First-principles data

Crystal, Symmetry, Functional, Result
bcc Fe, Im-3m, "PBEsol, at 300 K with vibrations, on the crystal relaxed again in that", volume of the conventional unit cell (2 atoms) 21.84 Å³
Ta3Ni, #221, GGA-PBEsol, volume of the conventional unit cell 64.04 Å³; number of formula units Z 1
HfTe2, P-3m1, PBE+D3(BJ), volume of the conventional unit cell 85.70 Å³; number of atoms in the cell 3
TlAuS2, #12, r²SCAN, volume of the conventional unit cell 221.5 Å³; number of formula units Z 2; volume per atom 27.69 Å³